Simulation summary

Calculations on Cr7C3 (Pnma) with vdW-DF-cx yield a conventional cell volume of 366.4 Å³ and a number of atoms in the cell of 40. Calculations on Sc3P2 (Pnma) with r²SCAN+rVV10 yield a conventional cell volume (20 atoms) of 375.2 Å³. Calculations on As2 B4 P1 Sb1 (No. 25) with PET-MAD-S 1.6 (machine-learned potential) yield a conventional cell volume (Z = 1) of 113.2 Å³ and a volume per atom of 14.15 Å³. With PBEsol, we obtain for Ca2 O4 Pd1 (No. 65) a conventional cell volume of 197.7 Å³ and a number of atoms in the cell of 14. With rev-vdW-DF2, we obtain for B2 C1 Te1 (No. 160) a conventional cell volume (hexagonal axes) of 150.4 Å³ and a number of atoms in the cell of 12. With PET-OMat-S (machine-learned potential), we obtain for Nb11 Ta1 (No. 65) a conventional cell volume of 439.0 Å³ and a number of atoms in the cell of 24. Calculations on Br4 Cs1 In1 Tl2 (No. 10) with r2SCAN yield a conventional cell volume (8 atoms) of 318.9 Å³. Calculations on C1 N1 V4 (No. 12) with r2SCAN yield a conventional cell volume of 127.0 Å³ and a number of atoms in the cell of 12. With LDA, we obtain for antifluorite potassium selenide a conventional cell volume (Z = 4) of 410.0 Å³ and a volume per atom of 34.16 Å³. Calculations on C10H14O4Pt (P-1) with r²SCAN+rVV10+SOC yield a conventional cell volume (29 atoms) of 261.0 Å³. Calculations on KLuCr2O8 (P-3m1) with r2SCAN yield a conventional cell volume of 204.2 Å³ and a number of formula units Z of 1. Calculations on C1 Ge5 Sn2 (No. 156) with MACE-MPA-0 (machine-learned potential) yield a conventional cell volume (Z = 1) of 183.7 Å³. With MACE-MPA-0 (machine-learned potential), we obtain for Co4 Cu2 Ni1 Rh1 (No. 123) a conventional cell volume of 93.17 Å³, a number of atoms in the cell of 8 and a volume per atom of 11.65 Å³. Calculations on C1 K3 O8 V1 (No. 8) with r2SCAN yield a conventional cell volume (26 atoms) of 384.5 Å³. With HSE06+D3(BJ), we obtain for S5 Se3 V4 (No. 8) a conventional cell volume of 432.6 Å³, a number of formula units Z of 2 and a volume per atom of 18.03 Å³. With BEEF-vdW, we obtain for As1 B2 Sb1 (No. 160) a conventional cell volume (hexagonal axes, Z = 6) of 391.7 Å³. Calculations on Cd4 S1 Se3 (No. 6) with PBE yield a conventional cell volume of 231.5 Å³, a number of formula units Z of 1 and a volume per atom of 28.94 Å³. Calculations on Rh2CuPb (Fm-3m) with r2SCAN yield a conventional cell volume of 245.8 Å³ and a number of formula units Z of 4. With r2SCAN, we obtain for Cu2 O4 Zn1 (No. 141) a conventional cell volume (28 atoms) of 305.8 Å³. With SevenNet-l3i5 (machine-learned potential), we obtain for Ti2Si (I4/mcm) a conventional cell volume of 191.1 Å³ and a number of atoms in the cell of 12. With r²SCAN+rVV10, we obtain for Cu12 Ir1 Ni1 (No. 2) a conventional cell volume (Z = 1) of 160.6 Å³ and a volume per atom of 11.47 Å³. With r2SCAN, we obtain for Nb2 P5 Ta1 (No. 36) a conventional cell volume (Z = 4) of 570.2 Å³ and a volume per atom of 17.82 Å³. Calculations on NiZnS2 (C2/m) with PET-OMat-S (machine-learned potential) yield a conventional cell volume (8 atoms) of 133.8 Å³. With PBE+D3, we obtain for Al1 Ga2 Li3 O6 (No. 12) a conventional cell volume of 198.6 Å³ and a number of atoms in the cell of 24.